At the PET-OMat-S (machine-learned potential) level, ZrNi2Sn (#225) shows a cell volume V of 250.1 Å³ and a number of atoms in the cell of 16. According to CAM-B3LYP, In3BP2As2 (#38) has a cell volume V (Z = 2) of 369.6 Å³. According to DFT (r2SCAN), Ti3Hg (#221) has a cell volume V of 69.76 Å³ and a number of formula units Z of 1. At the r²SCAN+rVV10+SOC level, tetradymite (Bi2Te2S) (#166) shows a cell volume V (hexagonal axes, 15 atoms) of 475.4 Å³ and a volume per atom of 31.69 Å³. According to DFT (r2SCAN), AgSbS (#62) has a cell volume V of 325.1 Å³, a number of formula units Z of 4 and a volume per atom of 27.09 Å³. According to r²SCAN+rVV10, ordered Cs0.5Rb0.5Hf2Zr2N5 (#26) has a cell volume V of 544.4 Å³, a number of atoms in the cell of 40 and a volume per atom of 13.61 Å³. At the hybrid DFT (HSE06) level, Si2Te3 (R3) shows a cell volume V (hexagonal axes) of 2827 Å³, a number of atoms in the cell of 60 and a volume per atom of 47.12 Å³. At the DFT (r2SCAN) level, NbMoB4 (#191) shows a cell volume V (Z = 1) of 53.82 Å³. According to PET-OMAD-S (machine-learned potential), Ga2AlN2P (#8) has a cell volume V (Z = 2) of 162.6 Å³. At the WC level, Y2ZnSb4 (#115) shows a cell volume V (Z = 1) of 176.7 Å³. At the r²SCAN+rVV10 level, Cs4BiSbO5 (P-1) shows a cell volume V of 575.7 Å³ and a number of atoms in the cell of 22. According to SevenNet-0+D3(BJ) (machine-learned potential), Cd2PCl (#156) has a cell volume V (Z = 1) of 112.4 Å³ and a volume per atom of 28.09 Å³. At the PET-OMAD-S (machine-learned potential) level, Zr2CSn MAX phase (P63/mmc) shows a cell volume V of 140.6 Å³, a number of atoms in the cell of 8 and a volume per atom of 17.57 Å³. According to rVV10, TiSnPtSe6 (#149) has a cell volume V of 220.7 Å³ and a number of atoms in the cell of 9. According to SevenNet-0 (machine-learned potential), LaTaO4 (P2/c) has a cell volume V of 169.1 Å³ and a number of formula units Z of 2. At the BEEF-vdW level, FeIr2Cd3 (#123) (remark: not the ground state) shows a cell volume V (6 atoms) of 103.5 Å³. According to DFT (PBEsol), Hf2Zr7 (P-62m) has a cell volume V of 199.5 Å³, a number of formula units Z of 1 and a volume per atom of 22.17 Å³. According to r²SCAN-L, NbV2In3 (#12) has a cell volume V of 217.4 Å³ and a number of atoms in the cell of 12. At the DFT (r2SCAN) level, NiPd2Au (#166) shows a cell volume V (hexagonal axes, 12 atoms) of 177.6 Å³. At the rev-vdW-DF2 level, KIBr2 (#194) shows a cell volume V of 378.0 Å³, a number of atoms in the cell of 8 and a volume per atom of 47.25 Å³. At the DFT (PBE) level, V6GaP (#200) shows a cell volume V of 104.2 Å³ and a number of atoms in the cell of 8. At the AM05 level, NbP (I41md) shows a cell volume V (Z = 4) of 123.5 Å³. According to DFT (r2SCAN), aluminium niobate (#65) has a cell volume V (12 atoms) of 123.8 Å³ and a volume per atom of 10.32 Å³. According to DFT (PBEsol), Sc4P2SbAsO16 (#71) has a cell volume V (Z = 2) of 497.4 Å³. At the GFN1-xTB (tight binding) level, InGa2AlP4 (#121) shows a cell volume V of 365.3 Å³ and a number of formula units Z of 2. According to rVV10, C2H6Cl5SeTa (#36) has a cell volume V of 1019 Å³ and a number of formula units Z of 4. At the vdW-DF-cx level, Al4GaN3O3 (Pmm2) shows a cell volume V of 128.0 Å³ and a number of formula units Z of 1. At the SCAN level, claudetite I (arsenic(III) oxide) shows a cell volume V (Z = 4) of 320.4 Å³. At the DFT (r2SCAN) level, Ti4AlSi3 (Pm) shows a cell volume V of 122.2 Å³, a number of atoms in the cell of 8 and a volume per atom of 15.27 Å³. According to DFT (r2SCAN), ZnRhCuSi (#216) has a cell volume V of 203.9 Å³, a number of formula units Z of 4 and a volume per atom of 12.74 Å³. At the DFT-LDA level, LiSb3O8 (#12) shows a cell volume V (Z = 2) of 267.6 Å³. At the DFT (PBE) level, CdZnTe2 (Pmc21) shows a cell volume V of 262.1 Å³ and a number of atoms in the cell of 8.